Calculated properties

Calculations on triclinic SnSiF₆ in P1 with DFT (r2SCAN) yield a mass density of 3.99 g/cc and an atomization energy per atom of 4.67 eV atom⁻¹. With DFT (PBEsol), we obtain for Li2AgGe in F-43m a bulk elastic modulus of 60 GPa. Calculations on trigonal WHfN in P3m1 with DFT (PBEsol) yield a mass density of 15.55 g/cc, an avg. NN distance r_NN of 2.150 angstrom, a unit-cell parameter a of 3.111 angstrom, a lattice parameter c of 4.794 angstrom and an average of the 6 shortest interatomic distances from the N site of 2.162 angstrom. Calculations on a substitutional chlorine impurity at the oxygen site in tetragonal Ge₂CO₂ in I-4m2 (-0.5% biaxial strain in the (001) plane (indexed on the ordered cell), 1 in 10) with PBE+D3(BJ) yield a substitutional energy of 2.54 eV. Calculations on trigonal ScZn₂RbS₄ in P-3m1 with hybrid DFT (HSE06) yield a calculated E_gap of 2.86 eV. With DFT (r2SCAN), we obtain for monoclinic AgNaF₃ in Cc a largest atomic magnetic moment of 0.51 Bohr magnetons and a net magnetization of 0.00 T. With r2SCAN+rVV10, we obtain for SrSn2Br2F4 in I4/mmm a mean atomic volume of 19.5 Å^3/atom. Calculations on Ba2BiO3I in P3m1 with r2SCANh yield a calculated E_gap of 4.27 eV. With DFT (PBE), we obtain for cubic AgK₃Cl₄ in Pm-3m a Voigt–Reuss–Hill shear modulus of 9.89 GPa, an aggregate Young's modulus Y (VRH) of 25.60 GPa, a highest Gamma-point phonon wavenumber of the calculated cell of 177.8 1/cm, a ν (Hill average) of 0.294, a longitudinal wave speed c_L in a polycrystal of 3.606 km/s and an isotropic aggregate V_S of 1.948 km/s. Calculations on hexagonal MnNiGe in P63/mmc with DFT (r2SCAN) yield a mass density of 7.89 g/cc, an atomization energy per atom of 4.21 eV atom⁻¹ and a total DOS at the Fermi energy of 0.31 per eV per atom. Calculations on CuMn2O6 in P-31m with PBEsol+DMFT at 600 K, paramagnetic yield a highest DMFT-calculated instantaneous local moment along the quantization axis of 2.70 Bohr magnetons, a largest dynamically screened local magnetic moment along a single axis in the paramagnetic phase (DMFT) of 2.2 Bohr magnetons and an energy gap from paramagnetic DMFT of 0.0 eV. With r2SCAN+rVV10, we obtain for tetragonal SnAg₂BaAs in I4mm an energy relative to competing phases of 43 meV per atom and a total DOS at the Fermi energy of 0.25 per eV per atom. With DFT (r2SCAN), we obtain for rhombohedral PtIr₃Sr₂ in R-3m a formation enthalpy of -0.49 eV atom⁻¹. With DFT (PBE), we obtain for TiWN in P3m1 a DOS within ~0.2 eV of E_F of 0.399 states/eV per atom and an average Fermi velocity of 5.437 10⁵ m/s. With r2SCAN+rVV10, we obtain for hexagonal Na₃SCl in P6₃mc a max. k_t² of 11.6 %, a maximum longitudinal piezoelectric strain coefficient of 20.7 pC/N, a maximum longitudinal piezoelectric constant e_33 of 0.41 C/m², a maximum longitudinal piezoelectric voltage coefficient of 380.9 mV m/N, a hydrostatic piezoelectric coefficient d_h of 9.0 pC/N and a maximum shear-mode piezoelectric charge coefficient of 22.5 pC/N. With DFT (r2SCAN), we obtain for rhombohedral Al₂MgGeO₆ in R3 an energy relative to competing phases of 31 meV per atom. Calculations on Nd2PO2Cl in P21/m with DFT (r2SCAN) (remark: 4f moments left out) yield a magnetic moment of 0.00 μB per atom. With r2SCAN+rVV10, we obtain for monoclinic Mn₃AgRbSe₄ in P2 a formation enthalpy of -0.90 eV atom⁻¹. With r2SCAN+rVV10, we obtain for triclinic SbH₂AsO₆ in P1 a formation enthalpy of -1.26 eV atom⁻¹. With DFT (r2SCAN), we obtain for rhombohedral PbNaP in R3m a static dielectric constant ε_0 of 14.6. With a learned potential, quasi-harmonic to first order, on a structure that the potential relaxed and DFT didn't, we obtain for orthorhombic BeB₂C₂ in Pmmn a MLIP-predicted CLTE at T = 300 K, averaged over the three axes of 3.2 ppm/°C, a linear thermal expansivity α averaged over 300–1000 K with a machine-learned force field of 5.6 ppm/°C, a MLIP-predicted mode-averaged Gruneisen parameter at T = 300 K of 0.70, a thermal pressure coefficient at 300 K from a machine-learning potential of 1.65 MPa/K, a lattice thermal expansion coefficient (1/a)(da/dT) at 300 K with an ML potential of 7.6 ppm/°C and a linear thermal expansivity parallel to b at T = 300 K (machine-learned force field) of 1.0 ppm/°C. Calculations on La2RuTl in P4/mmm with r2SCAN+rVV10 yield a magnetic moment of 0.00 μB per atom. Calculations on trigonal MnBr₂ in P-3m1 with r2SCAN+U+rVV10 yield a magnetic moment of 0.00 μB per atom. Calculations on a sheet of GeCrTe3 with SCAN yield an IP of 4.87 eV.